Computed values

Ba7Al10 (space group R-3m, rhombohedral) by DFT-PBE -> unit cell volume (hexagonal axes) 1563 Å³, number of atoms in the cell 51
In4NSb3 (space group P3m1, trigonal) by PBE+D3(BJ) -> unit cell volume (Z = 1) 241.7 Å³
RbYbS2 (space group P63/mmc) by MACE-MPA-0 (machine-learned potential) (remark: doubtful: it relaxed to a cell whose proportions differ from the given one's by over 8%) -> unit cell volume (8 atoms) 237.1 Å³
CoNiAl4 (space group P4/mmm, tetragonal) by PET-OMat-S (machine-learned potential) -> unit cell volume (6 atoms) 90.92 Å³, volume per atom 15.15 Å³
Y2Te3 (yttrium(III) telluride) (space group R-3m, rhombohedral) by DFT-PBE -> unit cell volume (hexagonal axes) 552.8 Å³, number of atoms in the cell 15
Cs3Pb3BiSb2 (space group P3m1) by DFT-r2SCAN -> unit cell volume 398.8 Å³, number of atoms in the cell 9
ZrNi2Si2 (space group P4/nmm, tetragonal) by PET-OMat-S (machine-learned potential) -> unit cell volume (10 atoms) 137.2 Å³, volume per atom 13.72 Å³
NaHTe (space group P21/m) by r2SCAN+rVV10 -> unit cell volume 140.3 Å³, number of atoms in the cell 6
Rb2CaMgSb2 (space group P-4m2, tetragonal) by vdW-DF3-opt2 -> unit cell volume 217.4 Å³, number of atoms in the cell 6
MgBeZn4Se6 (space group P3m1, trigonal) by DFT-PBEsol -> unit cell volume (Z = 1) 264.3 Å³
AlGa2P2As (space group Imm2, orthorhombic) by GFN1-xTB (tight binding) -> unit cell volume 268.1 Å³, number of formula units Z 2
Cu2Pd3O5 (space group P42/m) by r2SCAN+U -> unit cell volume 236.0 Å³, number of atoms in the cell 20
Th2PtGe2 (space group P63mc, hexagonal) by DFT-r2SCAN -> unit cell volume 244.8 Å³, number of atoms in the cell 10
Mn3Co4Ge6 (space group Cmm2, orthorhombic) by DFT-r2SCAN -> unit cell volume (Z = 2) 344.8 Å³, volume per atom 13.26 Å³
HfZr2Se6 (space group C2/m, monoclinic) by PET-OMat-S+D3(BJ) (machine-learned potential) -> unit cell volume 438.0 Å³, number of formula units Z 2
Hf3GeO7 (space group R3m, rhombohedral) by DFT-PBE -> unit cell volume (hexagonal axes) 387.8 Å³, number of formula units Z 3, volume per atom 11.75 Å³
Cs2TlVSe4 (space group I-42m, tetragonal) by DFT-PBEsol -> unit cell volume (Z = 2) 543.6 Å³
RbNi6In3Sb2 (space group P-3m1, trigonal) by DFT-PBEsol -> unit cell volume (24 atoms) 450.0 Å³
RuZn5 (space group Immm, orthorhombic) by DFT-PBEsol -> unit cell volume 160.7 Å³, number of formula units Z 2, volume per atom 13.39 Å³
Cu6Se2S (space group C2/m, monoclinic) by DFT-r2SCAN -> unit cell volume 310.3 Å³, number of atoms in the cell 18, volume per atom 17.24 Å³
Nb3Ge5As (space group C2, monoclinic) by DFT-r2SCAN -> unit cell volume 292.2 Å³, number of atoms in the cell 18
PbMnF6 (space group R-3, rhombohedral) by MACE-MPA-0 (machine-learned potential) -> unit cell volume (hexagonal axes, 24 atoms) 374.7 Å³, volume per atom 15.61 Å³
Ga6AlP3Bi4 (space group R3m, rhombohedral) by DFT-r2SCAN -> unit cell volume (hexagonal axes, 42 atoms) 1122 Å³, volume per atom 26.72 Å³
MoWS4 (space group P-6m2) by rVV10 -> unit cell volume 111.4 Å³, number of atoms in the cell 6, volume per atom 18.57 Å³
ZrGeSi (space group Cmcm, orthorhombic) by DFT-r2SCAN -> unit cell volume (Z = 4) 210.2 Å³, volume per atom 17.52 Å³
ZnAg3 (space group Pmmm, orthorhombic) by OFR2 -> unit cell volume (Z = 1) 64.26 Å³
Ca2Y4Ag3 (space group Amm2, orthorhombic) by DFT-r2SCAN -> unit cell volume (18 atoms) 504.9 Å³, volume per atom 28.05 Å³
GdOH (space group R-3m, rhombohedral) by MACE-MPA-0 (machine-learned potential) -> unit cell volume (hexagonal axes, Z = 6) 240.0 Å³, volume per atom 13.33 Å³
Au2AgSn (space group P4/mmm, tetragonal) by HSE12s -> unit cell volume 77.38 Å³, number of atoms in the cell 4, volume per atom 19.34 Å³
SrCu10O6 (space group Aea2, orthorhombic) by r2SCAN+U -> unit cell volume 1918 Å³, number of atoms in the cell 136
CaCd2ZnO4 (space group Imma, orthorhombic) by DFT-PBEsol -> unit cell volume 392.9 Å³, number of formula units Z 4, volume per atom 12.28 Å³
TiCu3Zn (space group Cmcm, orthorhombic) by DFT-r2SCAN -> unit cell volume (20 atoms) 255.2 Å³